Simulation summary

Al2 C3 Ta1 (P-3m1, trigonal), -1% (10-10) biaxial strain | DFT-r2SCAN (remark: without LO-TO splitting) | maximum zone-center phonon frequency (no LO-TO splitting) 694 cm-1
O12 Pb4 Ti1 Zr3 (Pm, monoclinic) | DFT-r2SCAN (remark: without LO-TO splitting) | maximum zone-center phonon frequency (no LO-TO splitting) 774 cm-1
Ba3Sc2Cu2O5Te2 (I4/mmm) | HISS (remark: without LO-TO splitting) | maximum zone-center phonon frequency (no LO-TO splitting) 752 cm-1
Cd2 Mg1 S3 (Immm, orthorhombic) | PET-OMAD-S (machine-learned potential) (remark: without LO-TO splitting) | maximum zone-center phonon frequency (no LO-TO splitting) 257 cm-1
Hg5 Sn3 (P4/mmm, tetragonal) | DFT-PBEsol (remark: without LO-TO splitting) | maximum zone-center phonon frequency (no LO-TO splitting) 94 cm-1
Ga3BiSe4Te2 (Cm), on the lattice of BiSb3Se4Te2 | r2SCAN+rVV10 (remark: without LO-TO splitting) | maximum zone-center phonon frequency (no LO-TO splitting) 253 cm-1
Al1 In1 La2 O6 (P2_1/c, monoclinic) | DFT-r2SCAN (remark: without LO-TO splitting) | maximum zone-center phonon frequency (no LO-TO splitting) 685 cm-1
ScI3 (R-3), -3% biaxial strain in the (0001) plane | r2SCAN+D3(BJ) (remark: without LO-TO splitting) | maximum zone-center phonon frequency (no LO-TO splitting) 269 cm-1
pyrite-type MgO2, -1% (001) biaxial strain | DFT-r2SCAN (remark: without LO-TO splitting) | maximum zone-center phonon frequency (no LO-TO splitting) 917 cm-1
Al2 As6 Ga5 Sb1 (R3m, rhombohedral), +1% [11-20] uniaxial strain | DFT-PBEsol (remark: without LO-TO splitting) | maximum zone-center phonon frequency (no LO-TO splitting) 367 cm-1
Ag1 Ba1 Ga6 (P4/mmm, tetragonal) | PET-OMat-S (machine-learned potential) (remark: without LO-TO splitting) | maximum zone-center phonon frequency (no LO-TO splitting) 190 cm-1
MnIn (P6/mmm), +2% uniaxial strain along [11-20], other dimensions held | DFT-r2SCAN (remark: without LO-TO splitting) | maximum zone-center phonon frequency (no LO-TO splitting) 243 cm-1